DFT results

- MgRh4Ga3 (#166): DFT-r2SCAN conventional cell volume (hexagonal axes, Z = 3) 328.3 Å³
- InGaP2 (#65): DFT-PBEsol unit cell volume 294.6 Å³, number of formula units Z 4, volume per atom 18.41 Å³
- Cu2HgSnS4 (I-42m): DFT (LDA) cell volume 328.6 Å³, number of atoms in the cell 16, volume per atom 20.54 Å³
- Ti4NiPd (#65): OFR2 unit cell volume (Z = 2) 180.2 Å³